scandium titanium nitride Sc$_5$Ti$_3$N$_8$ (R-3m), (01-12) surface plane
functional: RPA, on RPBE's structures
ΔE$_{ads}$ of CO at the RPA level: -0.31 eV